According to DFT (r2SCAN), cubic perovskite BaNbO3 (space group Pm-3m) has a cell volume of 68.95 Å³ and a number of formula units Z of 1. According to r2SCAN+D3(BJ), tetragonal ordered K0.5Na0.5H (space group P4/mmm, No. 123) has a cell volume of 71.92 Å³ and a number of atoms in the cell of 4. At the DFT (r2SCAN) level, cubic Cs2KLaF6 (space group Fm-3m, No. 225) shows a cell volume of 911.0 Å³ and a number of formula units Z of 4. According to r2SCAN+U, AgPb2IO6 (space group Pa-3) has a cell volume (Z = 4) of 604.8 Å³. According to DFT-PBEsol, orthorhombic W2Cr (space group Cmcm, No. 63) has a cell volume of 171.4 Å³ and a number of formula units Z of 4. According to PET-OMat-S (machine-learned potential), cubic InP (space group F-43m, No. 216) has a cell volume (8 atoms) of 211.6 Å³. According to DFT-PBEsol, SnPbGeSiO8 (space group P2) has a cell volume (Z = 1) of 126.5 Å³. At the DFT (LDA) level, monoclinic ordered Si1.5Ge0.5C (space group P2_1, No. 4) shows a cell volume of 153.1 Å³ and a number of atoms in the cell of 12. At the DFT (r2SCAN) level, orthorhombic LaTaSe4 (space group Cmc2_1, No. 36) shows a cell volume of 639.5 Å³ and a number of formula units Z of 4. According to DFT-PBEsol, monoclinic Na3Li2RuO4 (space group C2, No. 5) has a cell volume of 259.5 Å³, a number of formula units Z of 2 and a volume per atom of 12.97 Å³. According to PET-OMat-S (machine-learned potential), hexagonal Ni6SiGe2 (space group P-6, No. 174) has a cell volume of 105.1 Å³ and a number of atoms in the cell of 9. At the DFT (r2SCAN) level, Ir3S8 (space group R-3) shows a cell volume (hexagonal axes, Z = 3) of 551.4 Å³. At the r2SCAN+rVV10 level, orthorhombic TlAlHf2O7 (space group Cmcm, No. 63) shows a cell volume of 479.6 Å³ and a number of formula units Z of 4. At the DFT-PBEsol level, CsVCl6 (space group F-43m) shows a cell volume (Z = 4) of 1013 Å³. According to DFT-PBE, HfMoS5 (space group I4mm) has a cell volume (14 atoms) of 491.2 Å³ and a volume per atom of 35.09 Å³. According to r2SCAN+SOC, tetragonal ZrCu2Ge2 (space group I4/mmm, No. 139) has a cell volume (10 atoms) of 154.1 Å³.